DFT results

formula  symmetry  method  remark  result
Sr2FeNbO6  P21/c  r2SCAN+rVV10  not the ground state  total magnetic moment 5.0 μB per formula unit
W2Sr3O9  C2/c  r2SCANh  -  magnetic moment 0.00 μB per formula unit
Be3Au4  I-43d  r2SCAN meta-GGA  -  net moment 0.00 μB per formula unit
Cu5CoTi6  C2/m  DFT (PBEsol)  another spin order may be lower  magnetic moment per formula unit 1.65 μB
TaNb2Be2  P4/mbm  r2SCAN meta-GGA  -  total spin moment 0.00 μB per formula unit
Sn2Co2K  I4/mmm  r2SCAN meta-GGA  -  total spin moment per formula unit 3.92 μB
ReFeB  Pnma  r2SCAN meta-GGA  -  total spin moment 0.00 μB/formula unit
Ni2Cu3Ru  P3m1  rMS-RPBEl  another spin order may be lower  net moment 1.29 μB/formula unit
Sn4ZnTe5  P3m1  r2SCAN+rVV10  -  net moment per formula unit 0.00 μB
calcium orthotellurate  R-3  r2SCAN meta-GGA  -  magnetic moment 0.00 μB per formula unit
SnCoRuMn  F-43m  r2SCAN meta-GGA  other calculations of this phase find no net moment  magnetic moment per formula unit 4.46 μB
KRbIBr  R3m  DFT (PBE)  -  magnetic moment 0.00 μB per formula unit